formula  symmetry  theory  result
Pd2NdSi  Pnma, orthorhombic  r2SCAN meta-GGA  plasma frequency 2.3 eV; root-mean-square Fermi velocity 0.31 ×10⁶ m/s; N(E_F) for both spins 0.42 per eV per atom; λ_e-ph 0.47; transport electron-phonon coupling constant 0.48; λ_tr-weighted median phonon energy 11 meV
Al5Rh2  P6_3/mmc, hexagonal  r2SCAN meta-GGA  plasma frequency 2.5 eV; root-mean-square Fermi velocity 0.66 ×10⁶ m/s; N(E_F) for both spins 0.09 per eV per atom; λ_e-ph 0.13; transport electron-phonon coupling constant 0.13; λ_tr-weighted median phonon energy 21 meV
PbPt5Si  P4/mmm, tetragonal  PBEsol + spin-orbit coupling  ω_p (E ∥ a) 2.1 eV; Drude plasma energy ħω_p in the c direction 2.7 eV
FeSr2O4  I4/mmm, tetragonal  DFT (PBEsol)  spin-resolved plasma frequency (majority channel) 2.6 eV; majority-spin density of states at the Fermi level 0.065 per eV per atom; e–ph coupling parameter λ_maj of majority-spin electrons 0.43; λ_tr (majority spin) 0.76; Drude plasma energy ħω_p in the minority-spin channel 1.4 eV; minority-spin DOS at E_F 0.37 per eV per atom
ε-Ag3Sn  Pmmn  r2SCAN meta-GGA  plasma frequency 6.6 eV; root-mean-square Fermi velocity 1.11 ×10⁶ m/s; ħω_ln 9.1 meV; α²F(ω)/ω-weighted RMS phonon energy 11 meV; Eliashberg function moment 2∫ω α²F(ω) dω 39 meV²; median phonon energy weighted by α²F(ω)/ω 9.1 meV
Li4Ba  P63/mmc  r2SCAN meta-GGA  plasma frequency 2.7 eV; root-mean-square Fermi velocity 0.38 ×10⁶ m/s; ħω_ln 12 meV; α²F(ω)/ω-weighted RMS phonon energy 20 meV; Eliashberg function moment 2∫ω α²F(ω) dω 120 meV²; median phonon energy weighted by α²F(ω)/ω 17 meV
MoZrSi  Pnma, orthorhombic  r2SCAN meta-GGA  plasma frequency 3.0 eV; root-mean-square Fermi velocity 0.36 ×10⁶ m/s; N(E_F) for both spins 0.44 per eV per atom; λ_e-ph 0.36; transport electron-phonon coupling constant 0.35; λ_tr-weighted median phonon energy 23 meV
B20 GaPt  -  r2SCAN meta-GGA  plasma frequency 3.3 eV; root-mean-square Fermi velocity 0.55 ×10⁶ m/s; N(E_F) for both spins 0.20 per eV per atom; λ_e-ph 0.25; transport electron-phonon coupling constant 0.26; λ_tr-weighted median phonon energy 10 meV
L10 IrNb  -  PBEsol + spin-orbit coupling  ω_p (E ∥ a) 7.7 eV; Drude plasma energy ħω_p in the c direction 7.5 eV
Sc4AsP3  Cmmm, orthorhombic  r2SCAN meta-GGA  plasma frequency 2.5 eV; root-mean-square Fermi velocity 0.67 ×10⁶ m/s; N(E_F) for both spins 0.10 per eV per atom; λ_e-ph 0.11; transport electron-phonon coupling constant 0.11; λ_tr-weighted median phonon energy 35 meV
Ca6Sn2ON  Fm-3m  PBEsol + spin-orbit coupling  plasma frequency 2.6 eV; root-mean-square Fermi velocity 0.34 ×10⁶ m/s; ħω_ln 17 meV; α²F(ω)/ω-weighted RMS phonon energy 23 meV; Eliashberg function moment 2∫ω α²F(ω) dω 110 meV²; median phonon energy weighted by α²F(ω)/ω 17 meV
CuMg2  Fddd, orthorhombic  r2SCAN meta-GGA  ω_p (E ∥ a) 6.3 eV; Drude plasma frequency along b 5.6 eV; Drude plasma energy ħω_p in the c direction 5.2 eV
PtSi2  Pnnm  r2SCAN meta-GGA  ω_p (E ∥ a) 3.5 eV; Drude plasma frequency along b 5.1 eV; Drude plasma energy ħω_p in the c direction 3.4 eV
ε-Cu3Sn  Pmmn  r2SCAN meta-GGA  plasma frequency 7.5 eV; root-mean-square Fermi velocity 1.10 ×10⁶ m/s; ħω_ln 12 meV; α²F(ω)/ω-weighted RMS phonon energy 15 meV; Eliashberg function moment 2∫ω α²F(ω) dω 61 meV²; median phonon energy weighted by α²F(ω)/ω 13 meV
Zn2Ba  C2/c, monoclinic  r2SCAN meta-GGA  plasma frequency 3.5 eV; root-mean-square Fermi velocity 0.50 ×10⁶ m/s; ħω_ln 6.3 meV; α²F(ω)/ω-weighted RMS phonon energy 8.7 meV; Eliashberg function moment 2∫ω α²F(ω) dω 56 meV²; median phonon energy weighted by α²F(ω)/ω 6.2 meV
L10 PtNi  P4/mmm, tetragonal  DFT (PBEsol)  spin-resolved plasma frequency (majority channel) 4.9 eV; majority-spin density of states at the Fermi level 0.30 per eV per atom; e–ph coupling parameter λ_maj of majority-spin electrons 0.13; λ_tr (majority spin) 0.13; Drude plasma energy ħω_p in the minority-spin channel 5.2 eV; minority-spin DOS at E_F 1.33 per eV per atom